When BeCd4Se4S (space group I-4) is calculated with PET-OMAD-S+D3(BJ) (machine-learned potential), the VRH shear modulus G is 19.44 GPa, the Young's modulus (Voigt–Reuss–Hill average) is 52.76 GPa, the c11 is 81.44 GPa, the c12 is 47.41 GPa, the c13 is 54.32 GPa and the c33 is 79.07 GPa.
We ran r2SCAN meta-GGA on Ga9InZn2 (space group I41/amd) and found that its electric field gradient Vzz at Zn is 5.81 ×10²¹ V/m², its asymmetry parameter of the electric field gradient at Zn is 0.44, its modulus of the zinc nuclear quadrupole coupling e²Qq/h is 17.1 MHz and its highest Zn NQR frequency is 4.97 MHz.
We ran DFT (PBEsol) on a Mn7Nb4Zr2(10-17) slab (space group R-3m) (NM calculation) and found that its WF is 3.97 eV.
We ran r²SCAN+rVV10 on carbon diselenide (space group Pbcn) (remark: doubtful: it includes the strain energy of another functional's geometry) and found that its relative total energy (P42/mnm phase taken as zero) is -12.36 meV atom⁻¹.
We ran r²SCAN+rVV10 on As2CaSr2 (space group Ibam) (evaluated at temperature T = 600 K) and found that its lattice thermal conductivity (κl) along [100] is 0.98 W/m·K, its lattice thermal conductivity along [010] is 0.69 W/m·K and its lattice thermal conductivity κl in the c direction is 0.89 W/m·K.
We ran r2SCAN meta-GGA on anti-B-sesquioxide-type Mg3N2 (space group C2/m) and found that its NN Mg–N separation is 2.02 angstrom.
We ran r2SCAN meta-GGA on AgAu3La2Zn4 (space group P-4m2) and found that its ε2 at 0.5 eV excluding the intraband (Drude) term is 103, its ε2 at 0.75 eV excluding the intraband (Drude) term is 60, its ε2 at 1 eV excluding the intraband (Drude) term is 37, its ε2 at 1.25 eV excluding the intraband (Drude) term is 25, its ε2 at 1.5 eV excluding the intraband (Drude) term is 17 and its ε2 at 2 eV excluding the intraband (Drude) term is 12.
We ran HSE06 hybrid DFT on GaRh2V (space group P4/mmm) and found that its electronic DOS in a window of about ±0.2 eV centered on the Fermi energy is 0.492 states/eV per atom and its mean Fermi speed is 5.961 10⁵ m/s.
When the point defect H_i in Al5CuO8 (space group F-43m) is calculated with the study of a defect in HSE06 (with r²SCAN's lattice and size correction), the donor level below the CBM (HSE06) is 1.60 eV, the acceptor transition level of the defect above the valence band maximum (HSE06) is 1.86 eV, the min(ET − EV, EC − ET) for the deepest defect level in HSE06 is 1.17 eV and the formation energy of interstitial H⁺ at the valence band maximum (HSE06, relative to H2 gas) is 1.24 eV.
We ran r²SCAN+rVV10 on amorphous Si56C44 (2.342 g/cm3) (remark: a learned potential made the glass; this method failed its lab check; its conductivities tend to be low) and found that its thermal conductivity at 100 K from Allen-Feldman theory is 0.411 W/m·K, its thermal conductivity at 150 K from Allen-Feldman theory is 0.623 W/m·K, its thermal conductivity at 200 K from Allen-Feldman theory is 0.764 W/m·K, its thermal conductivity at 250 K from Allen-Feldman theory is 0.858 W/m·K, its thermal conductivity at 400 K from Allen-Feldman theory is 0.998 W/m·K and its thermal conductivity at 500 K from Allen-Feldman theory is 1.04 W/m·K.
When negative charge carriers (e⁻) in magnesium metasilicate orthopyroxene is calculated with r²SCAN + spin-orbit coupling, the Seebeck coefficient α for a doping density of 1e+18/cm³ at 300 K is -387 μV/K, the Seebeck coefficient α for a doping density of 1e+19/cm³ at 300 K is -199 μV/K and the Seebeck coefficient α for a doping density of 1e+20/cm³ at 300 K is -62 μV/K.
We ran r2SCAN meta-GGA on IO4PPb2 (space group P21/c) and found that its hole effective mass along b is 1.7 m_0, its hole effective mass along a direction 15° from [10−1] is 4.2 m_0 and its hole effective mass along a direction 11° from [101] is 9.9 m_0.